We ran r2SCAN meta-GGA on MgSr8Ba2 [P4/mmm] and found that its magnetic moment is 0.00 μB per formula unit.
When Cs2Rb2KF5 [P42/m] is calculated with DFT (PBEsol), the total spin moment is 0.00 μB/formula unit.
We ran r2SCAN meta-GGA on UGeTe [P4/nmm] (remark: the magnetic order is undecided) and found that its net magnetic moment is 2.27 μB/formula unit.
When LiRbO [Pnma] is calculated with r2SCAN meta-GGA, the magnetic moment is 0.00 μB per formula unit.
We ran r2SCAN meta-GGA on L12 yttrium trialuminide and found that its net moment is 0.00 μB/formula unit.
When cobalt chromite [F-43m] is calculated with DFT (PBEsol) (remark: another spin order may be lower), the magnetic moment per formula unit is 5.87 μB.
We ran r²SCAN+rVV10 on BaAs2O6 [P-31m] and found that its magnetic moment is 0.00 μB/formula unit.
When Al4CuGdGe2 [C2/m] is calculated with HSE06 hybrid DFT (remark: another spin order may be lower), the total spin moment is 7.05 μB/formula unit.
We ran r²SCAN+U on V2O4F [Cc] and found that its net moment is 0.00 μB/formula unit.
When In2RuMnSc4 [P4/mmm] is calculated with r2SCAN meta-GGA, the net moment is 0.00 μB/formula unit.
When Ni3BIO8 [R-3m] is calculated with r²SCAN+U, the magnetic moment is 0.00 μB/formula unit.
We ran r2SCAN meta-GGA on NbCaO3 [Pnma] and found that its magnetic moment is 0.00 μB per formula unit.
When KBr2Cl [P4/nmm] is calculated with r²SCAN+rVV10, the total spin moment per formula unit is 0.00 μB.
When Co2Rb3CsO5 [C2/c] is calculated with r2SCAN meta-GGA, the magnetic moment is 0.00 μB per formula unit.
When wolframite-type indium niobate is calculated with r²SCAN+rVV10, the total moment μ_tot is 0.00 μB per formula unit.
When InPt5Co4 [P4/mmm] is calculated with r2SCAN meta-GGA (remark: another spin order may be lower), the total magnetic moment is 9.95 μB/formula unit.
We ran DFT (PBE) on ReMoS2Se2 [P-6m2] (remark: another spin order may be lower) and found that its net magnetic moment is 0.50 μB/formula unit.
We ran RPBE on Mn2OS [P-4m2] and found that its total spin moment is 0.00 μB/formula unit.
When ZnNiMoO(PO4)2 [Pnma] is calculated with r²SCAN+U, the magnetic moment is 0.00 μB per formula unit.
When OsCsTeO6 [P-4m2] is calculated with r²SCAN+rVV10, the magnetic moment per formula unit is 0.00 μB.
When CdCaBaSe3 [Cmcm] is calculated with HSE06 hybrid DFT, the magnetic moment per formula unit is 0.00 μB.
When AuUSb2 [P4/nmm] is calculated with HSEsol, the magnetic moment is 0.00 μB per formula unit.
We ran HSE06 hybrid DFT on CaCdO2 [Fd-3m] and found that its total moment μ_tot is 0.00 μB per formula unit.
We ran DFT (PBEsol) on SnNi9Hf2 [P-3m1] and found that its net moment is 0.00 μB/formula unit.
We ran DFT-LDA on Au3Ni2Fe3 [P2/m] (remark: another spin order may be lower) and found that its total spin moment is 8.77 μB per formula unit.
We ran PBE+U on GaNiLiF6 [P-31c] (remark: another spin order may be lower) and found that its magnetic moment is 2.00 μB per formula unit.
We ran PBEsol+SOC on Nb3FeRh2 [P4/mmm] (remark: another spin order may be lower) and found that its net magnetic moment is 0.51 μB/formula unit.
We ran r2SCAN meta-GGA on AgCdCO3F [P-6c2] and found that its magnetic moment per formula unit is 0.00 μB.
We ran r²SCAN+rVV10 on KSiB3 [Cm] and found that its net magnetic moment is 0.00 μB/formula unit.
When Cd5RuDy6 [Cmmm] is calculated with r2SCAN meta-GGA (remark: 4f moments left out), the net magnetic moment is 0.00 μB/formula unit.
When IrNa4O4 [I4/m] is calculated with r2SCAN meta-GGA, the total magnetic moment is 0.00 μB/formula unit.
When Ni3Ce7 [P63mc] is calculated with RPBE, the magnetic moment is 3.14 μB/formula unit.